Computed values

tetragonal LiBaPdSi2 [No. 129] by r2SCAN+rVV10 => density 4.96 g/cm³, energy above competing phases 79 meV/atom, cohesive energy 4.12 eV/atom, states at Fermi level 0.29 per eV per atom
orthorhombic YFe4Si2 [No. 58] by PBEsol+DMFT at 600 K with a fixed double counting => magnetic ions' share of the states at the poorer edge of the gap by DMFT, taken as 0 if there is no gap or a wide band sets it 0.0 %, mean lasting moment of the Fe atoms by DMFT 1.2 μB
trigonal CuBe2Ta3N3 [No. 156] by DFT-r2SCAN => calculated band gap 0.00 eV
tetragonal Ba2ZrTiO6 [No. 99] by DFT-HSE06 => calculated least direct gap 4.02 eV, density 6.12 g/cm³
cubic NiCu2Pt [No. 216] by EAM (force field) => lowest optical phonon at the zone centre (negative if imaginary) 161.5 cm⁻¹
orthorhombic CuTiSnS4 [No. 74] by DFT-PBE => density 4.26 g/cm³, energy above competing phases 19 meV/atom, cohesive energy 4.22 eV/atom, states at Fermi level 0.48 per eV per atom
Li2TcCl6 [P-31c] by DFT-r2SCAN => calculated least direct gap 1.93 eV
PbBi2Si2O8 [R-3m] by DFT-HSE06 => calculated band gap 2.89 eV